First-principles data

r²SCAN run on rhombohedral CaAl3(BO3)4 (R32) finished: net magnetic moment μ = 0.1 μB per atom
DFT-LDA run on monoclinic K2Li2PtO4 (C2/m) (remark: doubtful: it includes the strain energy of another functional's geometry) finished: formation energy from the elements = -1.6 eV/atom
HSE run on monoclinic Li2MnF5 (C2/c), V_F^× defect (next to 3 Li and 1 Mn), 32-atom cell finished: calculated E_LUMO − E_HOMO = 2.282 eV, net magnetic moment of the simulation cell (spin only) = 1 μB, largest local spin magnetic moment μ_spin = 4.273 μB
r2SCAN+U run on Zn2FeIrO6 (P21/c) finished: 3d-projected electron count per Zn site in the occupied bands = 9.9, mean energy of the filled zinc 3d states measured from the Fermi level = -5.70 eV, 3d-projected electron count per Fe site in the occupied bands = 5.7, mean energy of the filled iron 3d states measured from the Fermi level = -6.76 eV, 5d-projected electron count per Ir site in the occupied bands = 6.4, mean energy of the filled iridium 5d states measured from the Fermi level = -4.49 eV